Simulation summary

crystal; space group; functional; remark; C12 [GPa]; C13 [GPa]; C33 [GPa]; C44 [GPa]; highest spin moment of any atom [μB]; Poisson's ratio νH in the Hill approximation
Mn1 Zn2; P4/mmm, No. 123; DFT (PBEsol); not the ground state; 11.57; 65.37; 163.1; 67.90; 2.792; 0.289